Calculated properties

Crystal, Space group, Case, Functional, Remark, Result, experiment
RhPtGe2, #31, -, r²SCAN, -, N(E_F) with SOC 0.14 per eV per atom, -
Na2SrU2O7, #139, -, r2SCAN+U, -, ab-plane effective electron mass 3.7 m_0, -
A-site-ordered perovskite BiCu3Cr4O12, -, -, r2SCAN+U, -, free-carrier plasma frequency 1.50 eV; rms electron group velocity at E_F 2.09 ×10⁵ m/s; bulk resistivity × electron mean free path 48.1 ×10⁻¹⁶ Ω m²; spin polarisation of the current 100 %, -
Ba2PaAs3, #12, -, HSE06, -, computed E_g (direct) 1.25 eV; computed E_g (with SOC) 1.15 eV; computed E_g^dir (with SOC) 1.21 eV, -
Fr2PtH6, #225, -, r2SCAN with spin–orbit coupling, -, spin splitting ΔE_VB 0.00 meV; valence-band spin-splitting coefficient α 0.00 eV Å; energy separation of the spin-split conduction bands 0.00 meV; spin-splitting coefficient α_CB 0.00 eV Å, -
Nd(NH2SO3)3·2H2O (01-1), #2, "O (out of HO) termination above H, H (out of HO) and HSO, from the bulk band edges", HSE06, 4f levels left out, E_vac − E_CBM 1.50 eV, -
Au5SnSi, P4/mmm, -, r²SCAN, -, occupation n_5d per Au atom 9.7; normalized first moment of the occupied Au 5d projected density of states about E_F -4.91 eV; occupation n_5s per Sn atom 1.7; normalized first moment of the occupied Sn 5s projected density of states about E_F -7.19 eV; occupation n_5p per Sn atom 2.9; normalized first moment of the occupied Sn 5p projected density of states about E_F -3.98 eV, -
FeSc8V7O32 (010), #1, -, r²SCAN, -, E_surf 0.51 J m-2, -
Ba2IrZn, #38, -, r²SCAN, -, imaginary dielectric function ε_2 (interband only) at 0.5 eV 12; imaginary dielectric function ε_2 (interband only) at 0.75 eV 21; imaginary dielectric function ε_2 (interband only) at 1 eV 25; imaginary dielectric function ε_2 (interband only) at 1.25 eV 18; imaginary dielectric function ε_2 (interband only) at 1.5 eV 16; imaginary dielectric function ε_2 (interband only) at 2 eV 16, -
α′-Ag3In, -, "[110] axis strained by +2.4%, remaining dimensions unchanged", SevenNet-l3i5 (machine-learned potential), -, ΔE vs. the undeformed cell 2.771 meV atom⁻¹; uniaxial stress σ (positive in tension) 1.850 GPa, -
SrCaPd2Ga2, #164, -, MACE-MPA-0 (machine-learned potential), -, elastic stiffness constant C44 22.94 GPa; Poisson's ratio (Voigt–Reuss–Hill average) 0.321; polycrystalline longitudinal sound velocity 3.567 km s⁻¹; transverse elastic wave velocity in the polycrystal 1.831 km s⁻¹; Θ_D (elastic) 214.1 K, -
IrAg2Zn8, #71, -, PET-MAD-S 1.6 (machine-learned potential), -, V/N 14.8 Å^3/atom, -
Rb3Y3ZrTe8, #166, -, r2SCAN+rVV10, -, occupation n_4p per Rb atom 6.0; occupied Rb 4p band centre relative to the VBM -11.38 eV; occupation n_4d per Y atom 1.8; occupation n_4d per Zr atom 2.6; occupation n_5s per Te atom 1.8; occupied Te 5s band centre relative to the VBM -10.29 eV, -
Ag7Zn2Al2, #44, -, r²SCAN, -, ΔH_f -0.01 eV atom⁻¹, -
Au2TiAl (311), #225, -, r²SCAN, -, E_surf 1.36 J m-2, -
CaCdSbI, #166, -, r2SCAN+rVV10, -, geometric thickness of one layer (without vdW radii) 11.05 Å; relaxation strain of the exfoliated layer 0.0 %; repeat distance per layer in the bulk 14.44 Å; shortest interlayer contact 4.32 Å, -
Ti6FeSi2, P-62m, -, r²SCAN, -, main component V_zz of the EFG tensor at Fe 8.95 ×10²¹ V/m²; electric field gradient asymmetry η at the iron nucleus 0.00; main component V_zz of the EFG tensor at Si 4.87 ×10²¹ V/m²; electric field gradient asymmetry η at the silicon nucleus 0.01, -
CClN, Pmmn, at 1.5 GPa, HSE06+BSE, -, lowest direct exciton binding energy 3.225 eV; E_X (lowest bright state) 4.998 eV; RI at 589 nm (incl. excitons) 1.772, -
β-ZrNI, -, -, r2SCAN+rVV10, without LO-TO splitting, top zone-centre optical mode 621 cm⁻¹, -
SrGe2P2, P42mc, -, r²SCAN, -, ε_inf 10.5; ionic part of the relative permittivity 8.98; n 3.24; optical anisotropy Δn 0.194; sub-gap reflectivity R 0.279; electronic dipole polarizability 21.4 Å³ per formula unit, -
InAl4As4Sb, I-4m2, at 8 GPa, EV93, -, computed E_g 1.40 eV, -
ScZnSi, #194, -, r²SCAN, -, bare conduction-electron plasma energy E_p 3.02 eV; smallest principal value of unscreened ħω_p 2.29 eV; lowest plasmon energy ħω_pl 15.29 eV; solar-weighted absorptance of an optically thick sample 46 %; VLT (10 nm film) 23 %; width of the energy range where the principal components of Re ε differ in sign 0.07 eV, -
diamond (C), -, "(110) surface plane, a half-occupied layer of C termination above C", r²SCAN, -, workfunction 4.82 eV, "C (diamond, Fd-3m): work function = 4.8 eV (natural diamond)"
Sr2NiIr3Sn4, P-4m2, -, r²SCAN, -, Fermi-level density of states 0.68 per eV per atom, -
PdF4, #64, "nanosheet, N = 2 layers", r2SCAN+D3(BJ), -, workfunction 9.59 eV, -
GeSi6C, #156, (0001)-plane biaxial strain: +1.5%, SG4, -, V/N 18.0 Å^3/atom, -
Rb6(AsF6)F6, R-3, -, HSE06, -, computed energy gap for one spin direction 6.75 eV, -
ScZnAlSn, #47, -, LDA, -, K_0 87 GPa, -
HfTi2Ni3PdAs4, #6, -, r²SCAN, -, elastic stiffness C46 -2.6 GPa, -
Hf2MoN3, #187, "point defect C_N (site 3 of 3), 1 out of 24", HISS, -, N(E) within ~0.4 eV of E_F 0.353 states/eV per atom, -
Al2SeSBrCl, #6, "(2,2) superlattice", rev-vdW-DF2, -, strong-absorption onset (α = 10 μm⁻¹) 4.191 eV; R(589 nm) 15.33 %; n at 589 nm 2.287; extinction coefficient κ (λ = 589 nm) 0.000; n at 193 nm 2.027; extinction coefficient κ (λ = 193 nm) 1.523, -
PbCoPuO6, P-31c, -, r2SCAN+U, -, effective hole mass parallel to the ab plane 3.9 m_0; c-axis hole effective mass 1.5 m_0, -